Computed values

At the DFT (r2SCAN) level, the crystalline Ta$_3$HfC$_4$–a-HfO$_2$ interface (remark: a learned potential made the glass) shows a work function of the parted electrode of 3.343 eV and a unrelaxed work of separation of 2.078 J/m². At the DFT (r2SCAN) level, the largely disordered Pd$_3$Be–a-ZrO$_2$ interface, with 4.5 interfacial O atoms per nm² (remark: a learned potential made the glass) shows a work function of the parted electrode of 5.603 eV. According to DFT (r2SCAN), the crystalline VZrN$_2$–a-Al$_2$O$_3$ interface, with 7 interfacial O atoms per nm² (remark: a learned potential made the glass) has a work function of the parted electrode of 5.205 eV. At the DFT (r2SCAN) level, the largely disordered CdW–a-HfSiO$_4$ interface, with 4.5 interfacial O atoms per nm² (remark: a learned potential made the glass) shows a work function of the parted electrode of 4.450 eV. According to DFT (r2SCAN), the crystalline MoAlN$_2$–a-Al$_2$O$_3$ interface, with 4.5 interfacial O atoms per nm² (remark: a learned potential made the glass) has a work function of the parted electrode of 5.444 eV. At the DFT (r2SCAN) level, the crystalline Ti$_3$Al–a-HfO$_2$ interface, with 4.5 interfacial O atoms per nm² (remark: a learned potential made the glass) shows a work function of the parted electrode of 4.162 eV and a unrelaxed work of separation of 4.011 J/m².